At the DFT-r2SCAN level, intermetallic GdCuPb (P6$_{3}$mc, #186) shows a Fermi-level DOS projected onto Gd 5d orbitals (per eV per Gd atom) of 0.20, a Fermi-level DOS projected onto Gd 4f orbitals (per eV per Gd atom) of 0.012, a Fermi-level DOS projected onto Cu 3d orbitals (per eV per Cu atom) of 0.028, a Fermi-level DOS projected onto Pb 6s orbitals (per eV per Pb atom) of 0.003 and a Fermi-level DOS projected onto Pb 6p orbitals (per eV per Pb atom) of 0.075.

According to DFT-r2SCAN, intermetallic Mg$_{3}$Rh$_{2}$Ga (Fd$\bar{3}$m, #227) has a Fermi-level DOS projected onto Rh 4d orbitals (per eV per Rh atom) of 0.38, a Fermi-level DOS projected onto Ga 4s orbitals (per eV per Ga atom) of 0.10 and a Fermi-level DOS projected onto Ga 4p orbitals (per eV per Ga atom) of 0.36.

According to DFT-r2SCAN, Ti3Zn4Ga2 (C2/m) has a Fermi-level DOS projected onto Ti 3d orbitals (per eV per Ti atom) of 1.17, a Fermi-level DOS projected onto Zn 3d orbitals (per eV per Zn atom) of 0.015, a Fermi-level DOS projected onto Ga 4s orbitals (per eV per Ga atom) of 0.006 and a Fermi-level DOS projected onto Ga 4p orbitals (per eV per Ga atom) of 0.11.

At the DFT-r2SCAN level, Au3InGe (P21/m) shows a Fermi-level DOS projected onto Au 5d orbitals (per eV per Au atom) of 0.10, a Fermi-level DOS projected onto In 5s orbitals (per eV per In atom) of 0.14, a Fermi-level DOS projected onto In 5p orbitals (per eV per In atom) of 0.40, a Fermi-level DOS projected onto Ge 4s orbitals (per eV per Ge atom) of 0.079 and a Fermi-level DOS projected onto Ge 4p orbitals (per eV per Ge atom) of 0.49.

According to DFT-r2SCAN, intermetallic Ti$_{2}$V$_{2}$Ni (I4/mmm, #139) has a Fermi-level DOS projected onto Ti 3d orbitals (per eV per Ti atom) of 0.95, a Fermi-level DOS projected onto V 3d orbitals (per eV per V atom) of 1.19 and a Fermi-level DOS projected onto Ni 3d orbitals (per eV per Ni atom) of 0.40.

At the DFT-r2SCAN level, intermetallic YHfAl$_{4}$ (F$\bar{4}$3m, #216) shows a Fermi-level DOS projected onto Y 4d orbitals (per eV per Y atom) of 0.42, a Fermi-level DOS projected onto Hf 5d orbitals (per eV per Hf atom) of 0.72 and a Fermi-level DOS projected onto Al 3p orbitals (per eV per Al atom) of 0.058.

According to DFT-r2SCAN, intermetallic Sc$_{4}$MgPdCu$_{2}$ (R$\bar{3}$m, #166) has a Fermi-level DOS projected onto Sc 3d orbitals (per eV per Sc atom) of 0.93, a Fermi-level DOS projected onto Pd 4d orbitals (per eV per Pd atom) of 0.14 and a Fermi-level DOS projected onto Cu 3d orbitals (per eV per Cu atom) of 0.10.

According to DFT-r2SCAN, Rb$_{3}$NaZn$_{2}$F$_{9}$ (rubidium sodium zinc fluoride) (P$\bar{3}$m1, #164) has a Fermi-level DOS projected onto Zn 3d orbitals (per eV per Zn atom) of 0.48 and a Fermi-level DOS projected onto F 2p orbitals (per eV per F atom) of 0.26.

According to DFT-r2SCAN, Ba$_{2}$Rh$_{4}$SnSb$_{3}$ (barium rhodium tin antimonide) (P$\bar{4}$m2, #115) has a Fermi-level DOS projected onto Ba 5d orbitals (per eV per Ba atom) of 0.49, a Fermi-level DOS projected onto Rh 4d orbitals (per eV per Rh atom) of 0.67, a Fermi-level DOS projected onto Sn 5s orbitals (per eV per Sn atom) of 0.038, a Fermi-level DOS projected onto Sn 5p orbitals (per eV per Sn atom) of 0.50, a Fermi-level DOS projected onto Sb 5s orbitals (per eV per Sb atom) of 0.039 and a Fermi-level DOS projected onto Sb 5p orbitals (per eV per Sb atom) of 0.44.

At the DFT-r2SCAN level, intermetallic La$_{6}$Fe$_{9}$Al$_{5}$ (I4/mcm, #140) shows a Fermi-level DOS projected onto La 5d orbitals (per eV per La atom) of 0.96, a Fermi-level DOS projected onto La 4f orbitals (per eV per La atom) of 0.11, a Fermi-level DOS projected onto Fe 3d orbitals (per eV per Fe atom) of 0.77 and a Fermi-level DOS projected onto Al 3p orbitals (per eV per Al atom) of 0.38.

According to DFT-r2SCAN, ordered Hf$_{0.5}$Zr$_{0.5}$Sn$_{2}$ (Amm2, #38) has a Fermi-level DOS projected onto Hf 5d orbitals (per eV per Hf atom) of 0.47, a Fermi-level DOS projected onto Zr 4d orbitals (per eV per Zr atom) of 0.52, a Fermi-level DOS projected onto Sn 5s orbitals (per eV per Sn atom) of 0.038 and a Fermi-level DOS projected onto Sn 5p orbitals (per eV per Sn atom) of 0.13.

According to DFT-r2SCAN, Ca$_{3}$PdGa$_{3}$Si$_{2}$ (calcium palladium gallium silicide) (P$\bar{6}$2m, #189) has a Fermi-level DOS projected onto Ca 3d orbitals (per eV per Ca atom) of 0.23, a Fermi-level DOS projected onto Pd 4d orbitals (per eV per Pd atom) of 0.089, a Fermi-level DOS projected onto Ga 4s orbitals (per eV per Ga atom) of 0.056, a Fermi-level DOS projected onto Ga 4p orbitals (per eV per Ga atom) of 0.28 and a Fermi-level DOS projected onto Si 3p orbitals (per eV per Si atom) of 0.30.